## orthorhombic Sn3Sc (Cmcm)
r²SCAN results
Fermi-level density of states: 0.37 per eV per atom